Computed values

InAl2GaSb3As [Pm], +2% biaxial strain in the (001) plane | r²SCAN | strain-induced change in total energy: 7.656 meV per atom | mean in-plane normal stress in the tension-positive convention: 2.053 GPa
CoRh3 [P63/mmc], interstitial H | r²SCAN (remark: in a cell of 16 atoms) | binding energy for single-H insertion: -0.16 eV | volume occupied by a single inserted H atom: 2.3 Å3
tetragonal NbFeNi₁₄ intermetallic [P4/mmm] | r²SCAN | cell volume per atom: 11.0 Å^3/atom
glassy Hf₂Si₂N₂O₅, electrons trapped by the film itself, mean of the individual site values | HSE06 (remark: this method missed its lab check in oxides; a learned potential made the glass; only 2 of 6 sites gave a value) | E_vert(-1→-2) referenced to the valence band maximum: 4.89 eV | vertical (Franck–Condon) -1 → -2 transition level below the CBM: -0.67 eV